First-principles data

r2SCAN run on F2LaLu3N2Se2 in Cm, +0.5% equibiaxial strain in (010) finished: static dielectric constant ε0 = 14.8
PBEsol run on ScNbO4 in I41/a finished: static dielectric constant ε0 = 39.1
r2SCAN+D3(BJ)-ATM run on KS2Y in R-3m, +1% equibiaxial strain in (11-20) finished: static dielectric constant ε0 = 10.9
r2SCAN and r2SCAN+rVV10 run on AsInSe in Pnma finished: static dielectric constant ε0 = 12.6
PBEsol run on Br5GaK4 in I4 finished: static dielectric constant ε0 = 9.7
r2SCAN run on CsBeAsO4 in Pna21 finished: static dielectric constant ε0 = 6.7
r2SCAN and HSE06 run on Gd2O15W4 in P2_1/c finished: static dielectric constant ε0 = 8.1
r2SCAN+rVV10 and HSE06 run on C18H18CoN4O6 in P-1 finished: static dielectric constant ε0 = 3.7